First-principles data

Task: estimate the r2SCAN+D3 result for HCN (formonitrile) in Imm2, No. 44.
Answer: net magnetic moment 0.00 μB/formula unit

Task: estimate the DFT-PBE result for CuFe7C2 in P4/mmm, No. 123 (remark: another spin order may be lower).
Answer: magnetic moment 13.30 μB/formula unit

Task: estimate the DFT-HSE06 result for CeCu2Si2 in I4/mmm, No. 139 (remark: in its own antiferromagnetic order).
Answer: magnetic moment 0.00 μB per formula unit

Q: What does DFT-r2SCAN give for NaLuF4 (sodium lutetium tetrafluoride) in I41/amd, No. 141?
A: The total magnetic moment is 0.00 μB/formula unit.

Q: What does r2SCAN+rVV10 give for Ta5BiO in P4/mmm, No. 123?
A: The magnetic moment per formula unit is 0.00 μB.

Task: estimate the DFT-r2SCAN result for SrMnAsBi in I4/mmm, No. 139.
Answer: magnetic moment 0.00 μB per formula unit

Q: What does DFT-HSE06 give for SrO (strontium monoxide) in Pm-3m, No. 221?
A: The net magnetic moment is 0.00 μB per formula unit.

Q: What does rev-vdW-DF2 give for Au3PSe in R3m?
A: The net magnetic moment is 0.00 μB/formula unit.

Q: What does DFT-r2SCAN give for LaOs3Si2 in P6/mmm, No. 191?
A: The total spin moment per formula unit is 0.00 μB.

Q: What does DFT-r2SCAN give for Ge2Nb2O7 in P21, No. 4?
A: The net magnetic moment is 0.00 μB/formula unit.

Q: What does r2SCAN+U give for Ca2CoFeO6 in P-1, No. 2?
A: The total spin moment per formula unit is 7.0 μB.

Q: What does r2SCAN+rVV10 give for SrCa2Ru2O7 in Cmc21 (remark: the magnetic order is undecided)?
A: The total magnetic moment is 4.00 μB/formula unit.

Q: What does DFT-r2SCAN give for Fe5Co in P2/m, No. 10?
A: The magnetic moment per formula unit is 14.67 μB.

Task: estimate the DFT-r2SCAN result for MnCo6 in C2/m (remark: another spin order may be lower).
Answer: total magnetic moment per formula unit 13.79 μB

Q: What does DFT-r2SCAN give for Ni2Rh7 in P-31m, No. 162?
A: The total spin moment is 0.00 μB per formula unit.

Q: What does DFT-r2SCAN give for Pt2Au in P63/mmc, No. 194?
A: The total magnetic moment is 0.00 μB/formula unit.